According to r²SCAN, tetragonal Ga1 Sr5 Zn4 (P4/mmm, no. 123) has a spectral position of the reflectivity minimum of 700 nm and a minimum reflectance of the dip of 59 %.
At the r²SCAN level, cubic Mg4 Sc1 Sr1 (F$\bar{4}$3m, no. 216) shows a spectral position of the reflectivity minimum of 630 nm and a minimum reflectance of the dip of 36 %.
According to r²SCAN, hexagonal Al5 Ba5 Bi1 (P$\bar{6}$m2, no. 187) has a spectral position of the reflectivity minimum of 540 nm and a minimum reflectance of the dip of 46 %.
At the r²SCAN level, HfTa2N4 (Cmcm) shows a spectral position of the reflectivity minimum of 460 nm and a minimum reflectance of the dip of 22 %.
At the r²SCAN level, rhombohedral Au1 Pd3 Sn6 (R$\bar{3}$m, no. 166) shows a spectral position of the reflectivity minimum of 620 nm and a minimum reflectance of the dip of 65 %.
At the r²SCAN level, CeRu3B2 (P6/mmm) shows a spectral position of the reflectivity minimum of 420 nm and a minimum reflectance of the dip of 47 %.
According to r²SCAN, cubic Cr1 Sn1 V6 (Pm$\bar{3}$, no. 200) has a spectral position of the reflectivity minimum of 440 nm and a minimum reflectance of the dip of 56 %.
According to r²SCAN, tetragonal In1 Sr2 Zn7 (P$\bar{4}$m2, no. 115) has a spectral position of the reflectivity minimum of 650 nm and a minimum reflectance of the dip of 67 %.